First-principles data

Calculations on lead diselenide [I4/mcm, no. 140] (-1.5% [100] uniaxial strain) with PET-OMAD-S (machine-learned potential) yield a lowest optical phonon at the zone centre (negative if imaginary) of -55.04 cm⁻¹.
Calculations on ScGaAl2N4 [Cmmm, no. 65] ([100] axis strained by +1.5%, remaining dimensions unchanged) with r2SCAN yield a lowest optical phonon at the zone centre (negative if imaginary) of 171.2 cm⁻¹.
Calculations on La3AuS6 [P-1, no. 2] ((001) in-plane biaxial strain of -2.4%) with r2SCAN yield a lowest optical phonon at the zone centre (negative if imaginary) of 39.60 cm⁻¹.
Calculations on B4PAsSb2 [Pmm2] with PET-OMat-S (machine-learned potential) yield a lowest optical phonon at the zone centre (negative if imaginary) of 109.0 cm⁻¹, a mean lattice thermal conductivity at 300 K of 133.6 W/(m K) and a mean lattice thermal conductivity at 300 K with a single isotope of each element of 158.7 W/(m K).
With HSE06, we obtain for LaMg2Zn2 [C2/m] (remark: doubtful: it relaxed to a cell whose proportions differ from the given one's by over 8%) a lowest optical phonon at the zone centre (negative if imaginary) of 90.90 cm⁻¹.
Calculations on NaBGeO4 [I-4, no. 82] with MACE-MPA-0+D3(BJ) (machine-learned potential) yield a lowest optical phonon at the zone centre (negative if imaginary) of 151.7 cm⁻¹.
With PBEsol, we obtain for SnWO5 [Amm2, no. 38] a lowest optical phonon at the zone centre (negative if imaginary) of -168.9 cm⁻¹.
With PET-OMat-S (machine-learned potential), we obtain for Ga5AlN2Sb4 [P3m1, no. 156] a lowest optical phonon at the zone centre (negative if imaginary) of -47.08 cm⁻¹.
With r2SCAN, we obtain for Ti4Pt4Ge3Si [Pmm2, no. 25] a lowest optical phonon at the zone centre (negative if imaginary) of 82.16 cm⁻¹, a mean lattice thermal conductivity at 300 K of 23.22 W/(m K) and a mean lattice thermal conductivity at 300 K with a single isotope of each element of 23.70 W/(m K).
With EAM (force field), we obtain for L12 Pt3Ag (+1.6% [001] uniaxial strain) a lowest optical phonon at the zone centre (negative if imaginary) of 95.41 cm⁻¹.
Calculations on 1T-tantalum diselenide ([11-20] axis strained by +1.6%, remaining dimensions unchanged) with rev-vdW-DF2 yield a lowest optical phonon at the zone centre (negative if imaginary) of 144.9 cm⁻¹.
Calculations on NbRuIrCo [Pmmm, no. 47] (ε_biax = +1.6% in the (001) plane, all other strains zero) with HSE06 yield a lowest optical phonon at the zone centre (negative if imaginary) of 139.8 cm⁻¹.
Calculations on RuGe2 [C2/m, no. 12] (external pressure of 10 GPa) with PET-OMAD-S (machine-learned potential) yield a lowest optical phonon at the zone centre (negative if imaginary) of 130.0 cm⁻¹.
Calculations on TiZr4S3Se7 [P3m1, no. 156] with r²SCAN+D3(BJ) yield a lowest optical phonon at the zone centre (negative if imaginary) of 15.28 cm⁻¹.
With HSE03, we obtain for ZnTiGa2 [P4/mmm, no. 123] a lowest optical phonon at the zone centre (negative if imaginary) of 150.9 cm⁻¹.
With PBEsol, we obtain for VRh3 [Pm-3m] (-2.4% uniaxial strain along [001]) a lowest optical phonon at the zone centre (negative if imaginary) of 132.4 cm⁻¹.
With PET-MAD-S 1.6 (machine-learned potential), we obtain for HfNb2VC4 [P4/mmm, no. 123] a lowest optical phonon at the zone centre (negative if imaginary) of 141.2 cm⁻¹.
Calculations on Ba2ZnCuAl6 [R-3m, no. 166] with PET-OMat-S (machine-learned potential) yield a lowest optical phonon at the zone centre (negative if imaginary) of -59.68 cm⁻¹.
With PET-OMAD-S (machine-learned potential), we obtain for Ti5NbAl2C4 [P3m1, no. 156] a lowest optical phonon at the zone centre (negative if imaginary) of 72.18 cm⁻¹.
Calculations on Ni2C [I4/mcm, no. 140] (external pressure of 8 GPa) with HSE06 yield a lowest optical phonon at the zone centre (negative if imaginary) of -132.6 cm⁻¹.
Calculations on ZrAuCu [I4mm, no. 107] with r2SCAN yield a lowest optical phonon at the zone centre (negative if imaginary) of 117.3 cm⁻¹.
With PBEsol, we obtain for In2AlGaAs2Sb2 [Pm] (+3% biaxial strain in the (001) plane) a lowest optical phonon at the zone centre (negative if imaginary) of 41.80 cm⁻¹.
With PBEsol, we obtain for CaCd3Al [I4mm, no. 107] (external pressure of 2 GPa) a lowest optical phonon at the zone centre (negative if imaginary) of 76.80 cm⁻¹.
Calculations on tetragonal BTO [P4mm, no. 99] ((110) in-plane biaxial strain of -2.4%) with PBEsol yield a lowest optical phonon at the zone centre (negative if imaginary) of -117.5 cm⁻¹, a mean electronic relative permittivity of 6.531 and a long-wavelength refractive index (mean over directions) of 2.556. Measurements on unstrained BaTiO3 (P4mm) find an electronic permittivity of 5.4 and a refractive index of 2.365 (at 546 nm).